compound & space group & method & cell volume per atom [Å³/atom] \\
\hline
GdMoO$_{4}$ & I4$_{1}$/amd & r2SCAN+U & 14.8 \\